DFT results

triclinic C6H20CuN4O6 (space group P-1, No. 2) | r2SCAN+rVV10 | Cu atomic magnetic moment μ(Cu): 0.64 Bohr magnetons
monoclinic MnTeO4 (space group P21/c, No. 14) | r2SCAN+U | bulk modulus divided by modulus of rigidity: 1.85 | speed of longitudinal sound waves: 6.61 km s⁻¹ | transverse elastic wave velocity vt: 3.71 km s⁻¹ | average sound velocity: 4.13 km s⁻¹ | Debye temperature: 539 K | minimum lattice thermal conductivity κ_min: 1.5 W m-1 K-1
monoclinic silicon diselenide (space group P21/c, No. 14), point defect Se_Si, 4e site (0.12, 0.06, 0.12) | r2SCAN+rVV10 with HSE06 band edges (remark: further charges may be stable) | PL FWHM (300 K, hole capture, initial charge -1): 0.47 eV
monoclinic YLa2Cs3O6 (space group C2/m, No. 12) | r2SCAN | splitting of the top two valence bands: 0.02 eV
monoclinic NbGaSrO5 (space group C2/c, No. 15), n-type conduction | HSE06 with spin–orbit coupling | maximum PF/τ at 300 K: 12 ×10¹⁰ W/(m K² s) | maximum PF/τ at 600 K: 35 ×10¹⁰ W/(m K² s) | maximum PF/τ at 900 K: 56 ×10¹⁰ W/(m K² s)
orthorhombic Au3NbTa (space group Cmcm, No. 63) | PBEsol (remark: without LO-TO splitting) | maximum zone-center phonon frequency (no LO-TO splitting): 199 cm⁻¹
Y3NiCu3 (space group C2/m) | r2SCAN | yttrium 4d occupation number per atom: 2.2 | occupied Y 4d band center relative to the Fermi level: -2.07 eV | nickel 3d occupation number per atom: 8.9 | occupied Ni 3d band center relative to the Fermi level: -1.77 eV | copper 3d occupation number per atom: 9.7 | occupied Cu 3d band center relative to the Fermi level: -3.37 eV
tetragonal RuHf10Sb5 (space group I422, No. 97) | r2SCAN | hafnium 5d occupation number per atom: 3.2 | occupied Hf 5d band center relative to the Fermi level: -2.07 eV | ruthenium 4d occupation number per atom: 7.3 | occupied Ru 4d band center relative to the Fermi level: -2.59 eV | antimony 5s occupation number per atom: 1.4 | occupied Sb 5s band center relative to the Fermi level: -10.68 eV